Ti6GaSi (space group P-6m2) / PET-OMAD-S (machine-learned potential) / cell volume V 123.3 Å³ / number of atoms in the cell 8 / volume per atom 15.41 Å³
Th3Cu4P4O2 (space group I4/mmm) / DFT-r2SCAN / cell volume V (26 atoms) 418.3 Å³ / volume per atom 16.09 Å³
CaCdMn11Al7Si11O44(AsO4) (space group P1) / r²SCAN+U / cell volume V (80 atoms) 808.0 Å³ / volume per atom 10.10 Å³
KErTe2 (space group R-3m) / r²SCAN+rVV10 / cell volume V (hexagonal axes, 12 atoms) 413.8 Å³
K2LiGaAs2 (space group Cmce) / DFT-r2SCAN / cell volume V 1187 Å³ / number of atoms in the cell 48 / volume per atom 24.73 Å³
SnPtS2Se2 (space group P2/m) / PBE+D3(BJ) / cell volume V 129.7 Å³ / number of atoms in the cell 6
Mo2MnBe3 (space group P63/mmc) / DFT-r2SCAN / cell volume V 135.4 Å³ / number of formula units Z 2 / volume per atom 11.28 Å³
Na2CeO3 (space group C2/c) / DFT-HSE06 / cell volume V (48 atoms) 683.5 Å³ / volume per atom 14.24 Å³
WPd4Ag (space group Pmmm) / BEEF-vdW / cell volume V (6 atoms) 95.91 Å³
TlBeF3 (space group Cmc21) / DFT-r2SCAN / cell volume V 310.6 Å³ / number of atoms in the cell 20 / volume per atom 15.53 Å³
CsAgF4 (space group C2/m) / DFT-r2SCAN / cell volume V 267.8 Å³ / number of atoms in the cell 12
LaNi4Ga2Al (space group R-3m) / HISS / cell volume V (hexagonal axes, 24 atoms) 358.1 Å³